- monoclinic Y₃Cu₄Ga₂ (C2/m): r²SCAN formation energy per atom -0.44 eV/atom
- Na2MoBr6 (R-3): r2SCAN+U+rVV10 shifted to the HSE06 gap computed absorption onset energy minus bandgap 0.33 eV, threshold energy for direct absorption of 10 per micrometer 1.84 eV, direct-transition absorption coefficient α(589 nm) 13 per μm, photovoltaic efficiency limit of a 0.5 μm film from direct optical transitions 23.3 %
- Li6ZnO4 (P42/nmc): r²SCAN me* 0.62 mₑ
- tetragonal CuZn₂InSe₄ (I4̄2m), In antisite on the Zn site (InZn), in the growth that favours it most: r2SCAN with HSE06 band edges formation energy E_f of the defect with charge +1 for a Fermi level at the top of the valence band -0.69 eV, formation energy E_f of the defect with charge 0 for a Fermi level at the top of the valence band 0.73 eV
- In7AlAs8 (F-43m), neutral As vacancy, site 16e at 0.88 0.88 0.88, As-rich: r2SCAN+rVV10 formation energy before geometry optimization 2.84 eV, total moment difference (final − initial) 0.9 Bohr magnetons
- monoclinic Au₄H₄SeS₃ (Cm), -0.8% biaxial strain in the (100) plane: rVV10 cell volume per atom 19.2 Å3/atom
- rhombohedral LiMnCl₃ (R3̄): HSE06 largest absolute integrated magnetization in any Mn atomic sphere 4.49 Bohr magnetons
- non-crystalline Ge₃₃.₃₃O₆₆.₆₇, O-site P (PO), mean over sites: HSE06 (remark: this method failed its lab check; a learned potential made the glass) effective on-site correlation energy U at charge 0 0.43 eV